DFT (r2SCAN) predicts that LaNiAs2 (space group P4/nmm, tetragonal) has a conventional cell volume (Z = 2) of 163.7 Å³.
DFT (r2SCAN) gives SrMgBiH (space group P4/nmm, tetragonal) a unit cell volume of 193.5 Å³ and a number of formula units Z of 2.
DFT (r2SCAN) gives CrNb2CN2 (space group Immm, orthorhombic) a volume of the conventional unit cell of 124.8 Å³ and a number of formula units Z of 2.
PET-MAD-S 1.6 (machine-learned potential) gives orthorhombic MoGe2 a unit-cell volume (12 atoms) of 187.1 Å³.
DFT (PBEsol) predicts that Al2S3 (space group Pbcn, orthorhombic) has a unit cell volume of 332.8 Å³ and a number of atoms in the cell of 20.
DFT (r2SCAN) gives ScMn6Sn2Ge4 (space group P6/mmm) a cell volume V (Z = 1) of 199.8 Å³.
SevenNet-l3i5 (machine-learned potential) gives LuAl2GaO6 (space group R3, rhombohedral) a cell volume (hexagonal axes, 30 atoms) of 305.5 Å³.
MACE-MPA-0 (machine-learned potential) predicts that SiC (space group P6_3/mmc, hexagonal) has a cell volume of 36.25 Å³ and a number of formula units Z of 2.
DFT (r2SCAN) gives Cu3SeS (space group Ama2) a cell volume of 410.4 Å³ and a number of atoms in the cell of 20.
DFT (PBEsol) predicts that CuCNS (space group P6_3mc, hexagonal) has a unit cell volume (Z = 2) of 133.2 Å³.
HSE06+D3 predicts that Ca2SnTe3 (space group P-3m1, trigonal) has a conventional cell volume (12 atoms) of 367.4 Å³.
DFT (r2SCAN) gives Ga4SnO7 (space group Pmn2_1, orthorhombic) a volume of the conventional unit cell (24 atoms) of 349.7 Å³.
DFT (r2SCAN) predicts that Al2Se3 (space group Pna2_1, orthorhombic) has a volume of the unit cell of 881.7 Å³ and a number of atoms in the cell of 40.
DFT (r2SCAN) predicts that Sr3HfPb2O9 (space group Cmmm, orthorhombic) has a volume of the conventional unit cell (Z = 2) of 442.1 Å³.
DFT (r2SCAN) gives ordered Cd0.5Zn0.5Se (space group R3m, rhombohedral) a volume of the conventional unit cell (hexagonal axes) of 616.7 Å³, a number of atoms in the cell of 24 and a volume per atom of 25.70 Å³.
DFT (PBEsol) predicts that rhombohedral BaTiO3 has a unit-cell volume (hexagonal axes) of 190.4 Å³ and a number of atoms in the cell of 15.
PBEsol+D3(BJ) gives Cd4HgS3Te2 (space group R3m, rhombohedral) a unit cell volume (hexagonal axes) of 838.1 Å³ and a number of formula units Z of 3.
DFT (r2SCAN) predicts that HfZr3Sb2 (space group P1, triclinic) has a cell volume of 269.9 Å³, a number of formula units Z of 2 and a volume per atom of 22.49 Å³.
DFT (r2SCAN) gives Na3CrZr2S6 (space group C2/m, monoclinic) a unit cell volume of 473.3 Å³ and a number of formula units Z of 2.
PET-OMAD-S (machine-learned potential) predicts that AlAs has a unit cell volume of 183.2 Å³ and a number of formula units Z of 4.
PET-OMat-S (machine-learned potential) predicts that Mn2FeZnC (space group P4/mmm, tetragonal) has a unit cell volume (5 atoms) of 55.34 Å³ and a volume per atom of 11.07 Å³.
DFT (PBEsol) gives Ti4GeCSn2 (space group Pm, monoclinic) a unit cell volume (Z = 1) of 145.9 Å³.
PET-OMat-S (machine-learned potential) predicts that ThCl4 (space group I41/a) has a cell volume V of 564.9 Å³, a number of atoms in the cell of 20 and a volume per atom of 28.24 Å³.
DFT (r2SCAN) predicts that Au6ZnGa2 (space group C2/m, monoclinic) has a cell volume (Z = 2) of 338.8 Å³.
MACE-MPA-0 (machine-learned potential) predicts that Nb6MnMg (space group Pm-3) has a cell volume V of 142.2 Å³ and a number of formula units Z of 1.
r²SCAN+rVV10 predicts that LiTlY2Cl8 (space group P2/m, monoclinic) has a unit cell volume (Z = 1) of 335.8 Å³.
hybrid DFT (HSE06) predicts that Pd3Pt5Se8 (space group Pmmm, orthorhombic) has a unit cell volume (Z = 1) of 347.4 Å³ and a volume per atom of 21.71 Å³.
DFT (LDA) predicts that ordered Cs1.5Rb0.5Se (space group P-4m2, tetragonal) has a cell volume (6 atoms) of 264.3 Å³.
MACE-MPA-0 (machine-learned potential) gives MgNiO3 (space group R-3) a volume of the unit cell (hexagonal axes, Z = 6) of 288.5 Å³.
r²SCAN+rVV10 predicts that TiCoAs (space group Pnma) has a unit cell volume of 158.2 Å³, a number of atoms in the cell of 12 and a volume per atom of 13.18 Å³.
BEEF-vdW predicts that Cd3Pt4Al (space group I4/mmm, tetragonal) has a volume of the unit cell of 275.9 Å³ and a number of atoms in the cell of 16.
DFT (PBEsol) predicts that Au2ZnGeS4 (space group I-42m, tetragonal) has a cell volume of 331.8 Å³ and a number of atoms in the cell of 16.